First-principles data

* Sc3Zr4Ti [#25]: r2SCAN main component Vzz of the EFG tensor at Ti 1.33 ×10²¹ V/m², asymmetry parameter η of the Ti EFG tensor 0.26, Ti NQCC (absolute value) 7.94 MHz, highest ν_NQR(Ti) 1.69 MHz
* Ti6VSb2 [P-62m]: r2SCAN main component Vzz of the EFG tensor at V 2.72 ×10²¹ V/m², asymmetry parameter η of the V EFG tensor 0.00, V NQCC (absolute value) 3.42 MHz, highest ν_NQR(V) 0.733 MHz, main component Vzz of the EFG tensor at Sb 5.83 ×10²¹ V/m², asymmetry parameter η of the Sb EFG tensor 0.00
* Nb9Co4Ge [#140]: r2SCAN main component Vzz of the EFG tensor at Ge 11.7 ×10²¹ V/m², asymmetry parameter η of the Ge EFG tensor 0.02, Ge NQCC (absolute value) 55.3 MHz, highest ν_NQR(Ge) 9.22 MHz
* HfRh7As2 [I4/mmm]: r2SCAN main component Vzz of the EFG tensor at Hf -2.76 ×10²¹ V/m², asymmetry parameter η of the Hf EFG tensor 0.00, Hf NQCC (absolute value) 225 MHz, highest ν_NQR(Hf) 48.2 MHz, main component Vzz of the EFG tensor at As 2.60 ×10²¹ V/m², asymmetry parameter η of the As EFG tensor 0.00
* BaSr2Sn3O9 [#5]: r2SCAN main component Vzz of the EFG tensor at Ba -4.54 ×10²¹ V/m², asymmetry parameter η of the Ba EFG tensor 0.71, Ba NQCC (absolute value) 25.9 MHz, highest ν_NQR(Ba) 14.0 MHz
* Li2InSn [#59]: r2SCAN main component Vzz of the EFG tensor at Li -0.01 ×10²¹ V/m², main component Vzz of the EFG tensor at In 2.21 ×10²¹ V/m², asymmetry parameter η of the In EFG tensor 0.15, In NQCC (absolute value) 41.3 MHz, highest ν_NQR(In) 6.87 MHz, main component Vzz of the EFG tensor at Sn 4.46 ×10²¹ V/m²
* Na2Au [#140]: r2SCAN main component Vzz of the EFG tensor at Na -1.38 ×10²¹ V/m², asymmetry parameter η of the Na EFG tensor 0.10, Na NQCC (absolute value) 3.48 MHz, highest ν_NQR(Na) 1.74 MHz
* K2CuCrS4 [#70]: r²SCAN+rVV10 main component Vzz of the EFG tensor at S -5.29 ×10²¹ V/m², asymmetry parameter η of the S EFG tensor 0.22, S NQCC (absolute value) 8.87 MHz, highest ν_NQR(S) 4.47 MHz
* Ti6TaIn [#166]: r2SCAN main component Vzz of the EFG tensor at Ta 5.51 ×10²¹ V/m², asymmetry parameter η of the Ta EFG tensor 0.00, Ta NQCC (absolute value) 423 MHz, highest ν_NQR(Ta) 90.6 MHz, main component Vzz of the EFG tensor at In 0.72 ×10²¹ V/m², asymmetry parameter η of the In EFG tensor 0.00
* C17H16O4S [#9]: r²SCAN+rVV10 main component Vzz of the EFG tensor at S -25.1 ×10²¹ V/m², asymmetry parameter η of the S EFG tensor 0.73, S NQCC (absolute value) 42.2 MHz, highest ν_NQR(S) 22.9 MHz
* Ta4Nb4Tc [#139]: r2SCAN main component Vzz of the EFG tensor at Ta 6.89 ×10²¹ V/m², asymmetry parameter η of the Ta EFG tensor 0.71, Ta NQCC (absolute value) 528 MHz, highest ν_NQR(Ta) 107 MHz, main component Vzz of the EFG tensor at Nb -0.27 ×10²¹ V/m², asymmetry parameter η of the Nb EFG tensor 0.09
* Sr2CuNiN2 [Pmmm]: r2SCAN main component Vzz of the EFG tensor at Sr -9.60 ×10²¹ V/m², asymmetry parameter η of the Sr EFG tensor 0.30, Sr NQCC (absolute value) 70.8 MHz, highest ν_NQR(Sr) 11.7 MHz, main component Vzz of the EFG tensor at Cu -8.90 ×10²¹ V/m², asymmetry parameter η of the Cu EFG tensor 0.10
* Pt6AgB3 [#8]: r2SCAN main component Vzz of the EFG tensor at Ag 6.55 ×10²¹ V/m², asymmetry parameter η of the Ag EFG tensor 0.32
* Rb4I3Cl [#65]: r²SCAN+rVV10 main component Vzz of the EFG tensor at Cl 0.53 ×10²¹ V/m², asymmetry parameter η of the Cl EFG tensor 0.79, Cl NQCC (absolute value) 1.04 MHz, highest ν_NQR(Cl) 0.573 MHz
* BiAlGeO5 [#55]: r2SCAN main component Vzz of the EFG tensor at Bi 17.1 ×10²¹ V/m², asymmetry parameter η of the Bi EFG tensor 0.42, Bi NQCC (absolute value) 174 MHz, highest ν_NQR(Bi) 28.6 MHz, main component Vzz of the EFG tensor at Al -0.74 ×10²¹ V/m², asymmetry parameter η of the Al EFG tensor 0.70
* La2Pd4AuAl3 [P-4m2]: r2SCAN main component Vzz of the EFG tensor at La -4.72 ×10²¹ V/m², asymmetry parameter η of the La EFG tensor 0.65, La NQCC (absolute value) 23.5 MHz, highest ν_NQR(La) 4.81 MHz
* RbEuTe2O8 [#15]: r2SCAN main component Vzz of the EFG tensor at Rb 1.17 ×10²¹ V/m², asymmetry parameter η of the Rb EFG tensor 0.81, Rb NQCC (absolute value) 3.79 MHz, highest ν_NQR(Rb) 2.09 MHz, main component Vzz of the EFG tensor at Te 13.1 ×10²¹ V/m², asymmetry parameter η of the Te EFG tensor 0.88
* Y12MgFe6 [#204]: r2SCAN main component Vzz of the EFG tensor at Y -5.61 ×10²¹ V/m², asymmetry parameter η of the Y EFG tensor 0.07, main component Vzz of the EFG tensor at Mg 0.00 ×10²¹ V/m², main component Vzz of the EFG tensor at Fe -4.72 ×10²¹ V/m², asymmetry parameter η of the Fe EFG tensor 0.46
* MnIn2Se3S [#1]: r²SCAN+rVV10 main component Vzz of the EFG tensor at Mn -1.29 ×10²¹ V/m², asymmetry parameter η of the Mn EFG tensor 0.28, Mn NQCC (absolute value) 10.3 MHz, highest ν_NQR(Mn) 3.05 MHz, main component Vzz of the EFG tensor at S -9.01 ×10²¹ V/m², asymmetry parameter η of the S EFG tensor 0.61
* AgSbSeS [P4/mmm]: r2SCAN main component Vzz of the EFG tensor at Ag 1.69 ×10²¹ V/m², asymmetry parameter η of the Ag EFG tensor 0.00, main component Vzz of the EFG tensor at Sb -7.37 ×10²¹ V/m², asymmetry parameter η of the Sb EFG tensor 0.00, Sb NQCC (absolute value) 96.8 MHz, highest ν_NQR(Sb) 29.0 MHz
* Er2Au2Sn [#136]: r2SCAN main component Vzz of the EFG tensor at Sn 4.40 ×10²¹ V/m², asymmetry parameter η of the Sn EFG tensor 0.00
* AgGaAl2 [#166]: r2SCAN main component Vzz of the EFG tensor at Al -0.97 ×10²¹ V/m², asymmetry parameter η of the Al EFG tensor 0.00, Al NQCC (absolute value) 3.43 MHz, highest ν_NQR(Al) 1.03 MHz
* CsHg3Cl7 [#12]: r²SCAN+rVV10 main component Vzz of the EFG tensor at Cs -12.1 ×10²¹ V/m², asymmetry parameter η of the Cs EFG tensor 0.03, Cs NQCC (absolute value) 1.00 MHz, highest ν_NQR(Cs) 0.215 MHz
* Hf2BSb [#194]: r2SCAN main component Vzz of the EFG tensor at Hf 3.51 ×10²¹ V/m², asymmetry parameter η of the Hf EFG tensor 0.00, Hf NQCC (absolute value) 286 MHz, highest ν_NQR(Hf) 61.4 MHz, main component Vzz of the EFG tensor at B -0.01 ×10²¹ V/m², main component Vzz of the EFG tensor at Sb -23.0 ×10²¹ V/m²
* MgVNi6 [#123]: r2SCAN main component Vzz of the EFG tensor at Mg 0.19 ×10²¹ V/m², asymmetry parameter η of the Mg EFG tensor 0.00, Mg NQCC (absolute value) 0.921 MHz, highest ν_NQR(Mg) 0.276 MHz, main component Vzz of the EFG tensor at V 0.21 ×10²¹ V/m², asymmetry parameter η of the V EFG tensor 0.00
* La3Rh7Zn2 [R-3m]: r2SCAN main component Vzz of the EFG tensor at Zn -7.71 ×10²¹ V/m², asymmetry parameter η of the Zn EFG tensor 0.00, Zn NQCC (absolute value) 22.7 MHz, highest ν_NQR(Zn) 6.82 MHz
* Rb2LiYAt6 [Fm-3m]: r²SCAN+rVV10 main component Vzz of the EFG tensor at Rb 0.00 ×10²¹ V/m², main component Vzz of the EFG tensor at Li 0.00 ×10²¹ V/m², main component Vzz of the EFG tensor at Y 0.00 ×10²¹ V/m², main component Vzz of the EFG tensor at At 35.1 ×10²¹ V/m², asymmetry parameter η of the At EFG tensor 0.00
* C14H8Cl2FeN5S2 [#2]: r²SCAN+rVV10 main component Vzz of the EFG tensor at Fe 2.24 ×10²¹ V/m², asymmetry parameter η of the Fe EFG tensor 0.11
* K2FeF5 [#62]: r²SCAN+U main component Vzz of the EFG tensor at Fe -2.91 ×10²¹ V/m², asymmetry parameter η of the Fe EFG tensor 0.61
* Sc4AuSnN [Cmcm]: r2SCAN main component Vzz of the EFG tensor at Sn -3.78 ×10²¹ V/m², asymmetry parameter η of the Sn EFG tensor 0.07, main component Vzz of the EFG tensor at N 2.14 ×10²¹ V/m², asymmetry parameter η of the N EFG tensor 0.09, N NQCC (absolute value) 1.06 MHz, highest ν_NQR(N) 0.815 MHz
* Ni3Sn [#59]: r2SCAN main component Vzz of the EFG tensor at Sn -1.71 ×10²¹ V/m², asymmetry parameter η of the Sn EFG tensor 0.32
* La4GeBi [#15]: r2SCAN main component Vzz of the EFG tensor at Ge 13.3 ×10²¹ V/m², asymmetry parameter η of the Ge EFG tensor 0.25, Ge NQCC (absolute value) 62.9 MHz, highest ν_NQR(Ge) 10.4 MHz, main component Vzz of the EFG tensor at Bi 15.5 ×10²¹ V/m², asymmetry parameter η of the Bi EFG tensor 0.44